formula & symmetry & theory & undoped thermopower at 900 K with ∇T along a [μV/K] & intrinsic c-axis thermopower at 900 K [μV/K] \\
\hline
Ca4SnS5 & I4 & r2SCAN+SOC & -1041 & 509 \\